MS1 run on Ir4Zn3Si (I4/mmm) finished: volume of the unit cell = 209.3 Å³, number of atoms in the cell = 16
r²SCAN run on K2NaIrO6 (Fm-3m) finished: volume of the unit cell (Z = 4) = 567.2 Å³
HSE run on rocksalt magnesium oxide finished: volume of the unit cell = 74.16 Å³, number of atoms in the cell = 8
r2SCAN+rVV10 run on cubic potassium aluminate finished: volume of the unit cell (Z = 8) = 504.6 Å³